DFT results

Q: What does DFT-r2SCAN give for In4AlN4As (R3m) (+2.4% uniaxial strain along [0001], other dimensions held)?
A: The uniaxial stress, positive in tension is 5.366 GPa.